Computed values

HSE06 predicts that Sr4FePtO8 (Cmmm, No. 65) has a sizes of the largest moments within atomic spheres (Fe) of 3.54 μB and a sizes of the largest moments within atomic spheres (Pt) of 0.12 μB.
r²SCAN gives Mn2AlCr3S8 (R-3m, No. 166) (at 600 K) a frequency below which heat is carried (50%) of 62 cm-1 and a frequency below which heat is carried (90%) of 163 cm-1.
optB88-vdW predicts that Cd8S4SeTe3 (P1, No. 1) has a computed gap between filled and empty levels of 0.073 eV.
r2SCAN+rVV10 gives the fluorite-structured CaF2(111)–La(111) interface a spacing of 2.53 Å.
r²SCAN gives Y3Zn4Ga4 (Immm) a mean Bader charge (Y) of 1.61 e, a mean Bader charge (Zn) of -0.29 e and a mean Bader charge (Ga) of -0.92 e.
r2SCAN+rVV10 gives C18H17BrOTi (P-1, No. 2) a formation energy of -0.14 eV per atom.
HSE06 predicts that TlCo2PaO6 (Cmcm, No. 63) has a computed least direct gap of 3.33 eV and a computed band gap with spin-orbit coupling of 3.20 eV.
r²SCAN gives Sn2GeSe4 (C2/m, No. 12) a bulk modulus of 47 GPa.